Simulation summary

triclinic Ba₅BeTa₂₄O₆₆ [P1] / r2SCAN meta-GGA / cell volume 1280 Å³ / number of formula units Z 1 / volume per atom 13.33 Å³
tetragonal Ti₂Ag [I4/mmm] / DFT (PBEsol) / cell volume (Z = 2) 99.82 Å³ / volume per atom 16.64 Å³
HgZnGa4S8 [C2] / PET-OMAD-S (machine-learned potential) / cell volume (28 atoms) 587.2 Å³
CoAsS [Pmn21] / r2SCAN meta-GGA / cell volume (6 atoms) 88.14 Å³
monoclinic Rb₃Ta₂AsS₁₁ [Cc] / vdW-DF2 / cell volume (68 atoms) 1948 Å³
rhombohedral GaTlF₆ [R3̄] / r2SCAN meta-GGA / cell volume (hexagonal axes) 319.7 Å³ / number of formula units Z 3
1T-CoTe₂ / r2SCAN meta-GGA / cell volume 69.51 Å³ / number of formula units Z 1
monoclinic AuO [C2/m] / r2SCAN meta-GGA / cell volume 127.5 Å³ / number of atoms in the cell 8
hexagonal Hg₄N₂ICl [P6₃/mmc] / HSE06 hybrid DFT / cell volume 438.2 Å³ / number of formula units Z 2 / volume per atom 27.39 Å³
In4BiSb2Se [I-42m] / r²SCAN+D4 / cell volume (Z = 2) 567.7 Å³ / volume per atom 35.48 Å³
triclinic MgCd₂Te₂Se [P1] / DFT (PBEsol) / cell volume 380.2 Å³ / number of formula units Z 2 / volume per atom 31.68 Å³
monoclinic Al₃O₄ [C2/c] / r2SCAN meta-GGA / cell volume 1313 Å³ / number of atoms in the cell 140
tetragonal YCuAs₂ [I4/mmm] / r2SCAN meta-GGA / cell volume (Z = 4) 299.7 Å³ / volume per atom 18.73 Å³
monoclinic Cs₄Pt₂S₂TeSe [Cm] / DFT (PBEsol) / cell volume 621.7 Å³ / number of formula units Z 2
rhombohedral CuInHfO₄ [R3m] / r2SCAN meta-GGA / cell volume (hexagonal axes) 304.1 Å³ / number of formula units Z 3 / volume per atom 14.48 Å³
rhombohedral LiTbS₂ [R3̄m] / r2SCAN meta-GGA / cell volume (hexagonal axes) 247.2 Å³ / number of formula units Z 3 / volume per atom 20.60 Å³
monoclinic Bi₂ScSbS₃Te₃ [Cm] / PET-OMat-S+D3(BJ) (machine-learned potential) / cell volume (20 atoms) 561.8 Å³ / volume per atom 28.09 Å³
orthorhombic Ca₂ZnTe₂S [Immm] / BEEF-vdW / cell volume (Z = 2) 340.2 Å³ / volume per atom 28.35 Å³
rhombohedral NaAcSeTe [R3m] / BEEF-vdW / cell volume (hexagonal axes, Z = 3) 410.6 Å³
trigonal Lu₂InN₃ [P3̄m1] / DFT (PBEsol) / cell volume (Z = 1) 77.64 Å³
tetragonal HfTaZn₂ [P4/mmm] / PET-OMat-S (machine-learned potential) / cell volume (4 atoms) 68.20 Å³
rhombohedral BaNi₂(AsO₄)₂ [R3̄] / r²SCAN+U+rVV10 / cell volume (hexagonal axes, 39 atoms) 492.2 Å³ / volume per atom 12.62 Å³
hexagonal Nb₅Pt₃B [P6₃/mcm] / DFT (PBE) / cell volume (Z = 2) 288.5 Å³
rhombohedral Ca₃NbON₃ [R3m] / r²SCAN+rVV10 / cell volume (hexagonal axes) 333.4 Å³ / number of formula units Z 3 / volume per atom 13.89 Å³
monoclinic Ca₄Hf₄O₁₁ [Pm] / r2SCAN meta-GGA / cell volume (Z = 1) 254.2 Å³
tetragonal CuNiBi₂In₈ [I4/mmm] / r2SCAN meta-GGA / cell volume (Z = 2) 620.0 Å³ / volume per atom 25.83 Å³
hexagonal Rb3Sb [P63/mmc] / r2SCAN meta-GGA / cell volume 395.6 Å³ / number of formula units Z 2
orthorhombic Sr₃Ti₃O₈ [Cmmm] / r2SCAN meta-GGA / cell volume 357.8 Å³ / number of formula units Z 2 / volume per atom 12.78 Å³
Ruddlesden-Popper Sr₂SnO₄ [I4/mmm] / DFT (PBEsol) / cell volume (Z = 2) 207.3 Å³
orthorhombic ScSi [Pnma] / r2SCAN meta-GGA / cell volume (Z = 4) 144.4 Å³
trigonal Hf₆N₂O [P3̄1m] / r2SCAN meta-GGA / cell volume (9 atoms) 138.8 Å³
rhombohedral ordered Ba₀.₅Ca₀.₅F [R3̄m] / DFT (PBEsol) / cell volume (hexagonal axes) 306.2 Å³ / number of atoms in the cell 12